Computed values

compound; space group; functional; result
cadmium tellurate; P2/c; r2SCAN; "volume of the unit cell 153.2 Å³; number of formula units Z 2"
MgRuNiAl; F-43m; HISS; "volume of the unit cell (16 atoms) 206.7 Å³; volume per atom 12.92 Å³"
Rb2CdI2Cl2; I4/mmm; PBEsol; "volume of the unit cell 492.8 Å³; number of atoms in the cell 14"
CaZn3S4; Amm2; PBE; "volume of the unit cell 380.9 Å³; number of formula units Z 2"
Mg3Zn2O5; I4/mmm; r²SCAN+D3(BJ)-ATM; "volume of the unit cell 187.9 Å³; number of atoms in the cell 20; volume per atom 9.396 Å³"
TaCu2; P6/mmm; EAM (force field); "volume of the unit cell (3 atoms) 41.14 Å³; volume per atom 13.71 Å³"
wolframite nickel tungstate; -; AM05; "volume of the unit cell 124.7 Å³; number of formula units Z 2"
CsTl2HgCl5; I4/mcm; PBE; "volume of the unit cell 1213 Å³; number of formula units Z 4; volume per atom 33.69 Å³"